Calculated properties

SrTe3O8 [P42/m], Te vacancy, site 4j at 0.44 0.22 0
functional: r2SCAN with HSE06 band edges
remark: further charges may be stable
(1−/2−) CTL above the VBM: 1.14 eV
(1−/2−) CTL below the CBM: 2.58 eV
(2−/3−) CTL above the VBM: 1.69 eV
(2−/3−) CTL below the CBM: 2.04 eV
(3−/4−) CTL above the VBM: 1.78 eV
(3−/4−) CTL below the CBM: 1.94 eV

hexagonal Sc₂Ni₃Si [P6₃/mmc, hexagonal]
functional: SOGGA
remark: doubtful: it includes the strain energy of another functional's geometry
ΔEf: -0.79 eV atom⁻¹